DFT results

formula & space group & functional & result \\
\hline
cubic AlIn3P4 & P-43m, #215 & SevenNet-0 (machine-learned potential) & unit cell volume (8 atoms) 199.3 Å³ \\
tetragonal InNaPb2 & P4/mmm, #123 & r2SCAN meta-GGA & unit cell volume (4 atoms) 111.6 Å³ \\
rhombohedral As4Ga3In2Sb & R3m, #160 & HSE06 hybrid DFT & cell volume V (hexagonal axes, 30 atoms) 791.1 Å³ \\
monoclinic Cs2KRbSe5Te & Cm, #8 & HSE06 hybrid DFT & unit-cell volume 748.4 Å³; number of formula units Z 2; volume per atom 37.42 Å³ \\
tetragonal Ir2Pd & I4/mmm, #139 & PET-MAD-S 1.6 (machine-learned potential) & volume of the unit cell (6 atoms) 86.64 Å³ \\
hexagonal MoSe4W & P-6m2, #187 & r²SCAN+rVV10 & unit cell volume (6 atoms) 124.5 Å³; volume per atom 20.75 Å³ \\
tetragonal CLaMgTi2 & P4/mmm, #123 & r2SCAN meta-GGA & unit-cell volume 98.49 Å³; number of formula units Z 1; volume per atom 19.70 Å³ \\
tetragonal AuCa2 & I4/mmm, #139 & DFT-LDA & volume of the unit cell 161.7 Å³; number of formula units Z 2 \\
tetragonal Ba12Ni2Sn3 & I4/mmm, #139 & r2SCAN meta-GGA & cell volume (34 atoms) 1444 Å³ \\
β-arsenic telluride & - & rVV10 & volume of the unit cell (hexagonal axes, Z = 3) 442.8 Å³; volume per atom 29.52 Å³ \\
Mg4As2O9 & P-3 & DFT (PBE) & unit cell volume 304.8 Å³; number of formula units Z 2; volume per atom 10.16 Å³ \\
GeSiN2O & Cc & DFT (PBEsol) & cell volume V (Z = 4) 257.8 Å³; volume per atom 12.89 Å³ \\